crystal	symmetry	case	method	remark	result	experiment
α-quartz O2Si	-	diffusion of interstitial Mg, q = +2	RPA+ on HSE06's orbitals	this method missed its lab check	migration barrier along [0 0 1] 0.09 eV	-
cubic CuNi4Sc	F-43m	6 GPa	MACE-MPA-0 (machine-learned potential)	-	frequency of the lowest Γ-point optical mode (negative values denote imaginary frequencies) 105.4 cm⁻¹	-
hexagonal AuN2STi4	P-6m2	-	r2SCAN meta-GGA	-	R(450 nm) 50 %; R(550 nm) 53 %; R(633 nm) 57 %; R(650 nm) 56 %	-
monoclinic O6SbSr2Y	P2_1/c	-	r2SCAN meta-GGA	-	bulk modulus B0 145 GPa	-
orthorhombic AlCo6Sn5	Cmmm	FM state	r2SCAN+rVV10	-	density of states within about 0.4 eV of the Fermi energy 0.235 states/eV per atom; spin polarization near the Fermi level 13.22 %; largest single-site spin moment (m_max) 1.020 μB	-
Ga2Te5	Cmc21	-	r2SCAN+rVV10 and r2SCAN	-	conduction-band Fröhlich electron–phonon coupling constant 0.783; electron polaron binding energy 11 meV; polaron mass for electrons 0.38 m₀; hole Fröhlich parameter αh 1.26; hole polaron stabilization energy 17 meV	-
tetragonal BaN2Zr	P4/nmm	8 GPa	DFT (PBEsol)	doubtful	low-frequency dielectric constant 29.5	-
monoclinic Cl6InNaTl2	P2_1/c	-	r2SCAN+rVV10	-	chlorine 3p occupation number per atom 5.5; occupied Cl 3p band center relative to the valence band maximum -1.69 eV	-
(110) orthorhombic BrFOSn2 surface	Cmme	10.3 Å thick	MS-B86bl	-	surface electron affinity 2.95 eV	-
ZnSnAs2	R3m	-	HSE06 hybrid DFT	-	E_f -0.23 eV per atom	ZnSnAs2 (I-42d): formation enthalpy -58.6 kJ/mol
alpha-NaFeO2-type SrHfN2	R-3m	interstitial Sr	r2SCAN with HSE06 band edges	further charges may be stable	charge-state transition level (+2/+1) referenced to the VBM 1.19 eV; charge-state transition level (+2/+1) under the CBM 0.00 eV; charge-state transition level (+1/0) referenced to the VBM 1.19 eV; charge-state transition level (+1/0) under the CBM 0.00 eV	-
Ni(001)/TiSi(210) interface	-	-	r2SCAN+rVV10	this method failed its lab check	work of separation 4.51 J/m2; work of adhesion (lesser of the work of separation and twice the metal surface energy) 4.51 J/m2; wetting angle θ 57 °	-
monoclinic Cd2CsKOSe2	Cm	-	HSE06 hybrid DFT	-	density 4.769 g cm⁻³; mean nearest-neighbour (NN) spacing 2.536 Å; a-axis length 13.28 Å; cell parameter along the b axis 4.326 Å; lattice constant c 8.072 Å; ∠(a, c) of the conventional cell 121.0 °	-
Li2YNpF8	I-4	-	r2SCAN meta-GGA	-	energy above the hull (EAH) 31 meV/atom; cohesive energy 5.49 eV per atom; density 5.37 g cm⁻³; DFT+SOC formation energy -3.911 eV per atom	-
tetragonal CoIr2Mn	I-4m2	-	r2SCAN meta-GGA	-	average partial charge on manganese by Bader partitioning 0.89 e; average partial charge on cobalt by Bader partitioning 0.34 e; average partial charge on iridium by Bader partitioning -0.61 e	-
ScZr2Ru2	Cmcm	-	r2SCAN meta-GGA	-	electric field gradient Vzz at Sc -1.58 ×10²¹ V/m²; scandium electric field gradient (EFG) asymmetry parameter 0.23; absolute value of the nuclear quadrupole coupling constant of scandium 8.42 MHz; highest nuclear quadrupole resonance frequency of scandium 1.79 MHz	-